* LiAgTe (Cmme): PET-OMat-S+D3(BJ) (machine-learned potential) (remark: doubtful: it relaxed to a cell whose proportions differ from the given one's by over 8%) volume of the unit cell 302.0 Å³, number of atoms in the cell 12
* CdSiN2 (I-42d): TM volume of the conventional unit cell 188.7 Å³, number of atoms in the cell 16
* Li4MnTe3O12 (P2): PBE+U unit cell volume (Z = 1) 227.8 Å³
* half-Heusler HfRhAs: PET-MAD-S 1.6 (machine-learned potential) conventional cell volume 221.9 Å³, number of atoms in the cell 12